Computed values

With r2SCAN+rVV10, we obtain for Y<sub>2</sub>FeS<sub>5</sub> (yttrium iron sulfide) (P2<sub>1</sub>/c) a theoretical lowest direct bandgap of 0.77 eV.